According to r2SCAN+U, NaCu$_2$MnCl$_6$ in C2/c, monoclinic has a volume per atom of 22.2 A^3/atom. According to MS0, Al$_7$P$_5$Sb$_2$ in R3m, rhombohedral has an effective mass of electrons of 0.35 mₑ.